## InGaS₂ (#164), nanosheet, 2L
PBE+D3(BJ) results
cleavage energy: 0.30 J/m2

## AlOCl (#59), nanosheet, 1 ML
r2SCAN+D3(BJ) results
cleavage energy: 0.24 J/m2

## CdTiCl₆ (#5), nanosheet, 2L
DFT-LDA results
cleavage energy: 0.17 J/m2

## GaS (#166), nanosheet, 3L
rev-vdW-DF2 results
cleavage energy: 0.27 J/m2